## Ir2La6Se3Te [C2/m]
r2SCAN+rVV10 results
stiffness matrix element C11: 130 GPa
stiffness matrix element C12: 37.0 GPa
stiffness matrix element C13: 48.4 GPa
stiffness matrix element C22: 104 GPa
stiffness matrix element C23: 51.7 GPa
stiffness matrix element C33: 95.6 GPa

## AuSnAs2 [C2/m]
r²SCAN results
stiffness matrix element C11: 204 GPa
stiffness matrix element C12: 28.7 GPa
stiffness matrix element C13: 41.1 GPa
stiffness matrix element C22: 111 GPa
stiffness matrix element C23: 54.1 GPa
stiffness matrix element C33: 73.3 GPa